DFT results

formula	space group	theory	remark	result
RuNbK2O6	P4/mmm	MACE-MPA-0 (machine-learned potential)	-	lowest optical phonon frequency at Γ (imaginary shown as negative) 19.28 cm-1
SrNiO3	P63mc	r2SCAN and r2SCAN+U	signs depend on the cell's orientation	r33 Pockels coefficient 3.58 pm/V; r13 Pockels coefficient 3.24 pm/V; r51 Pockels coefficient 0.60 pm/V